C12H16CaK2N12O16 (#12), missing N atom (v_N), site 4g at 0 0.15 0 by r2SCAN+rVV10 with HSE06 band edges (remark: further charges may be stable) => unpaired electrons (charge +1) 0.00, unpaired electrons (charge 0) 1, unpaired electrons (charge -1) 0.00
Li4Ca(BO3)2 (#58), Na at the Ca position (Na_Ca) by r2SCAN with HSE06 band edges (remark: further charges may be stable) => unpaired electrons (charge 0) 1, unpaired electrons (charge -1) 0.00
La2MgGeO6 (#148), Al at the Ge position (Al_Ge) by r2SCAN with HSE06 band edges => unpaired electrons (charge +1) 0.00, unpaired electrons (charge 0) 1, unpaired electrons (charge -1) 0.00
GaAlSb2 (P-4m2), Sb on Ga's site by r2SCAN+rVV10 with HSE06 band edges => unpaired electrons (charge +2) 0.00, unpaired electrons (charge +1) 1, unpaired electrons (charge 0) 0.00
Ge(SeO3)2 (#205), interstitial H atom (H_i) by r2SCAN with HSE06 band edges => unpaired electrons (charge +1) 0.00, unpaired electrons (charge 0) 1, unpaired electrons (charge -1) 0.00
Si-I, substitutional Cl (Cl_Si) by r2SCAN with HSE06 band edges => unpaired electrons (charge +2) 1, unpaired electrons (charge +1) 0.00, unpaired electrons (charge 0) 1
LiTa3O8 (C2/c), interstitial Li by r2SCAN with HSE06 band edges (remark: further charges may be stable) => unpaired electrons (charge +1) 0.00, unpaired electrons (charge 0) 1
BaAu2P4 (#70), Si at the P position (Si_P) by r2SCAN with HSE06 band edges => unpaired electrons (charge 0) 1, unpaired electrons (charge -1) 0.00
Ba5V3O12F (#176), F-on-O antisite (F_O), site 12i at 0.09 0.35 0.58 by r2SCAN with HSE06 band edges (remark: further charges may be stable) => unpaired electrons (charge +1) 0.00, unpaired electrons (charge 0) 1
wurtzite CdSe (P63mc), As on Se's site by r2SCAN+rVV10 with HSE06 band edges => unpaired electrons (charge +3) 0.00, unpaired electrons (charge +1) 0.00, unpaired electrons (charge 0) 1, unpaired electrons (charge -1) 0.00
Rb2MoO2F4 (#40), F interstitial (F_i) by r2SCAN with HSE06 band edges => unpaired electrons (charge +1) 0.00, unpaired electrons (charge 0) 1, unpaired electrons (charge -1) 0.00
LuY3O6 (#5), Y interstitial (Y_i) by r2SCAN with HSE06 band edges (remark: further charges may be stable) => unpaired electrons (charge +3) 0.00, unpaired electrons (charge +2) 1, unpaired electrons (charge 0) 1, unpaired electrons (charge -2) 3
La3ONS2 (C2/m), C on O's site by r2SCAN with HSE06 band edges (remark: further charges may be stable) => unpaired electrons (charge +4) 0.00, unpaired electrons (charge +2) 0.00, unpaired electrons (charge +1) 1, unpaired electrons (charge -1) 1, unpaired electrons (charge -2) 0.00
monoclinic ZrO2, Cl at the O position (Cl_O), site 4e at 0.43 0.17 0.66 by r2SCAN with HSE06 band edges (remark: further charges may be stable) => unpaired electrons (charge +1) 0.00, unpaired electrons (charge 0) 1
Pb2ZrTiO6 (#160), Cu at the Ti position (Cu_Ti) by r2SCAN with HSE06 band edges => unpaired electrons (charge -1) 2, unpaired electrons (charge -2) 1, unpaired electrons (charge -3) 0.00
Si2(CN2)N2 (Aea2), In on C's site by r2SCAN with HSE06 band edges (remark: further charges may be stable) => unpaired electrons (charge +2) 1, unpaired electrons (charge 0) 1, unpaired electrons (charge -1) 0.00